{"compound": "Tl3BiSe4", "space_group": "#166", "method": "r2SCAN+rVV10", "unit cell volume (hexagonal axes) [Å³]": 682.3, "number of formula units Z": 3}
{"compound": "Zr5AlSiC3", "space_group": "R3m", "method": "PBEsol", "unit cell volume (hexagonal axes, Z = 3) [Å³]": 471.4, "volume per atom [Å³]": 15.71}
{"compound": "B3N2As", "space_group": "#119", "method": "GFN1-xTB (tight binding)", "unit cell volume [Å³]": 98.99, "number of formula units Z": 2, "volume per atom [Å³]": 8.249}
{"compound": "SrGeTeS6", "space_group": "#162", "method": "r²SCAN", "unit cell volume (Z = 2) [Å³]": 450.0, "volume per atom [Å³]": 25.00}
{"compound": "CaIr2B2", "space_group": "#70", "method": "r2SCAN+rVV10", "unit cell volume [Å³]": 582.0, "number of atoms in the cell": 40}
{"compound": "SrAlSn", "space_group": "P-6m2", "method": "r²SCAN", "unit cell volume (Z = 1) [Å³]": 87.82}
{"compound": "ScMn3C2", "space_group": "#38", "method": "r²SCAN", "unit cell volume (12 atoms) [Å³]": 140.5}
{"compound": "W2Mo2SeS7", "space_group": "#8", "method": "GFN1-xTB (tight binding)", "unit cell volume [Å³]": 420.3, "number of formula units Z": 2, "volume per atom [Å³]": 17.51}
{"compound": "PbZn3TeSSe2", "space_group": "#8", "method": "PBEsol", "unit cell volume (16 atoms) [Å³]": 400.9}
{"compound": "TiPtSi", "space_group": "#216", "method": "PET-OMAD-S+D3(BJ) (machine-learned potential)", "unit cell volume [Å³]": 193.7, "number of formula units Z": 4, "volume per atom [Å³]": 16.14}
{"compound": "V3C2P", "space_group": "P63/mmc", "method": "r²SCAN", "unit cell volume (Z = 2) [Å³]": 123.7}
{"compound": "Ti3InO", "space_group": "#65", "method": "PBEsol", "unit cell volume [Å³]": 296.6, "number of formula units Z": 4}
{"compound": "SrHfNb2O8", "space_group": "C2/m", "method": "PBEsol", "unit cell volume [Å³]": 398.4, "number of formula units Z": 2}
{"compound": "La3Hg", "space_group": "#194", "method": "PBEsol", "unit cell volume (8 atoms) [Å³]": 238.0}
{"compound": "Zn15Hf16GeO48", "space_group": "#146", "method": "r²SCAN", "unit cell volume (hexagonal axes, 240 atoms) [Å³]": 2794}
{"compound": "GdCuS2", "space_group": "#14", "method": "r2SCAN+rVV10", "unit cell volume [Å³]": 298.6, "number of atoms in the cell": 16}